crystal	symmetry	method	result
gamma-CuTi-type TiAg	-	r2SCAN meta-GGA	magnetic moment 0.00 μB per formula unit
CoSnNbO6	P2	r2SCAN+U+rVV10	net moment per formula unit 0.00 μB